compound, symmetry, method, result
wurtzite GaP, P63mc, GFN1-xTB (tight binding), cell volume V (4 atoms) 90.16 Å³
HfWO5, Pm, PBEsol, unit cell volume 95.06 Å³; number of formula units Z 1; volume per atom 13.58 Å³